* tetragonal Fe2Co(213) surface in I4/mmm: DFT-r2SCAN electron work function 4.14 eV
* tetragonal FePd2Cu(100) surface in I4/mmm, film 5.8 angstroms in thickness: PBEsol+SOC electron work function 4.83 eV
* WC-type ZrTe(11-20) surface: DFT-r2SCAN electron work function 3.65 eV
* NbIrSi in Pnma, (112) surface: DFT-r2SCAN electron work function 4.69 eV
* rhombohedral Mg8Hg4Ti8O11(0001) surface in R-3m: DFT-r2SCAN electron work function 4.44 eV
* FeIr2 in C2/m, (100) surface, 14.0 Å film: DFT-PBEsol (remark: not the ground state) electron work function 5.20 eV
* tetragonal YNi2Ge2(001) surface in I4/mmm, terminated by Y over Ge: DFT-r2SCAN electron work function 2.85 eV
* hexagonal La3Ir2PtSn3(10-10) surface in P-62m, film 19.4 angstroms in thickness: HSE12s electron work function 2.75 eV
* hexagonal La2Y3Ge3(11-22) surface in P63/mcm: DFT-r2SCAN electron work function 3.04 eV
* cubic Na4Si23(110) surface in Pm-3n, terminated by Si (out of NaSi) over Si: DFT-r2SCAN electron work function 4.05 eV
* tetragonal Ti2TaBi(110) surface in P4/mmm, film 12.3 angstroms in thickness: DFT-r2SCAN electron work function 4.18 eV
* HfZr3N4 in Pm-3m, (210) surface, ending in half a plane of Zr2N2 over HfZrN2: DFT-r2SCAN electron work function 2.67 eV
* tetragonal Ti4PdZn(103) surface in P4/mmm: DFT-r2SCAN electron work function 4.28 eV
* Ag2WSe4, Ta_W in a sheet, sublattice concentration 1/4: N12-SX electron work function 5.57 eV
* TiPd2, (001) slab, approx. thickness 9 Å, Co instead of the outermost Pd: DFT-r2SCAN (remark: doubtful) electron work function 4.41 eV
* D022 VNi3 in I4/mmm, (110) surface, no spin: DFT-r2SCAN electron work function 4.65 eV
* V2(CN2)N2 in Cmc21, (010) surface: DFT-r2SCAN electron work function 5.34 eV
* La9Ru4In5 in I4/mmm, (001) surface, ending in 4 La over LaRu4In5: DFT-r2SCAN electron work function 2.26 eV
* tetragonal Pt2CuAl(001) surface in P4/mmm, terminated by half a layer of Pt over CuAl: DFT-r2SCAN electron work function 5.06 eV
* In2Te, (100) film, about 9 Å thick, with Tl for the outermost In: DFT-HSE06 electron work function 3.62 eV
* Ba2VS4 in I4/mmm, (001) surface, 15.6 Å film: DFT-HSE06 electron work function 4.41 eV
* tetragonal SrNi2As2(001) surface in I4/mmm, spin-restricted: DFT-r2SCAN electron work function 1.94 eV
* orthorhombic La2PdPt(100) surface in Amm2, terminated by LaPd over LaPt: DFT-r2SCAN electron work function 3.09 eV
* tetragonal FePt2Cu(100) surface in P4/mmm, terminated by FePt over PtCu: DFT-r2SCAN electron work function 5.00 eV